Calculations on CuPbAs [#129] with r2SCAN meta-GGA yield a cell volume V (Z = 2) of 127.9 Å³ and a volume per atom of 21.32 Å³.
Calculations on TlAuTe [#198] with r2SCAN meta-GGA yield a cell volume V of 369.7 Å³ and a number of atoms in the cell of 12.